| Compound | Symmetry | Method | Volume of the conventional unit cell [Å³] | Number of atoms in the cell | Volume per atom [Å³] |
|---|---|---|---|---|---|
| CaLa₄Ir₂ | Ima2 | DFT-r2SCAN | 924.8 | 28 | 33.03 |